DFT results

Within HSE06 + spin-orbit coupling, holes in InAlO2 (R-3m) is found to have a Seebeck coefficient at 600 K (doping 1e+18 per cm³) of 242 μV/K, a Seebeck coefficient at 600 K (doping 1e+19 per cm³) of 235 μV/K and a Seebeck coefficient at 600 K (doping 1e+20 per cm³) of 64 μV/K.
C₃Hf₈N₂ (No. 12) was studied in r2SCAN, where its bulk modulus equals 183 GPa.